Compound  Symmetry  System  Method  Calculated energy gap [eV]
GaAl2PBi2  P3m1  on the lattice of GaAl2PSb2  HSE06  0.0